According to r2SCAN, Pd₉CrV₂ (space group P4/mmm, No. 123) has an incompressibility of 174 GPa. According to PBEsol, CaNa₂Br₄ (space group C2/m, No. 12) has a calculated electronic band gap of 4.12 eV. At the HSE06 level, Sn₄CuPd₂ (space group R3̄m, No. 166) shows a N(E) within ~0.2 eV of E_F of 0.292 states/eV per atom, a VRH shear modulus G of 34.45 GPa, a Young's modulus (Voigt–Reuss–Hill average) of 91.51 GPa, an elastic modulus C11 of 125.1 GPa, an elastic modulus C12 of 71.02 GPa and an elastic modulus C13 of 66.05 GPa. At the r2SCAN+U level, PuMg₂Li₃O₆ (space group C2/m, No. 12) shows an absolute value of the spin moment μ_S at the Pu site (SOC included) of 2.56 μB.